DFT results

r2SCAN+rVV10 predicts that Y2AuTe (yttrium gold telluride) (Cmcm) has a density of states at the Fermi level of 0.48 per eV per atom.
r2SCAN meta-GGA gives tetragonal HfCoPt<sub>2</sub> (I4/mmm, #139) a density of states at the Fermi level of 0.41 per eV per atom.
r2SCAN meta-GGA predicts that Na2Pd3Si (R-3m) has a density of states at the Fermi level of 0.38 per eV per atom.
r2SCAN meta-GGA gives orthorhombic CrNi<sub>2</sub>Rh (Pmm2, #25) a density of states at the Fermi level of 0.98 per eV per atom.
r2SCAN meta-GGA gives tetragonal IrPtIn<sub>2</sub> (P4/mmm, #123) a density of states at the Fermi level of 0.23 per eV per atom.
r2SCAN meta-GGA gives tetragonal V<sub>2</sub>WRu (P4/mmm, #123) a density of states at the Fermi level of 0.42 per eV per atom.
r2SCAN meta-GGA predicts that monoclinic Sc<sub>4</sub>GeSeS<sub>2</sub> (P2/m, #10) has a density of states at the Fermi level of 0.36 per eV per atom.
r2SCAN meta-GGA predicts that trigonal Ag<sub>2</sub>Ga<sub>7</sub> (P-31m, #162) has a density of states at the Fermi level of 0.36 per eV per atom.